Sc₅Ge₄ (Pnma, no. 62); PBEsol; ω_p: 1.7 eV; root-mean-square Fermi velocity: 0.20 ×10⁶ m/s; total density of states at E_F (spin up + spin down): 0.54 per eV per atom; dimensionless electron–phonon coupling (EPC) strength λ: 0.41; transport e-ph coupling strength (λ_tr): 0.40; phonon energy ħω where cumulative λ_tr(ω) reaches λ_tr/2: 16 meV
Tl₂GeSe₃ (P1̄, no. 2), point defect Geᵢ, under the most favorable growth conditions for the defect; r²SCAN+rVV10 with HSE06 band edges (remark: further charges may be stable); formation energy with the Fermi level at midgap: 1.46 eV